Calculated properties

Nb2AsP in Cm, uniaxial strain ε = -1.5% along [001] / r2SCAN meta-GGA / longest distance from As to its first shell of neighbours: 2.622 Å / mean transverse strain: 0.485 %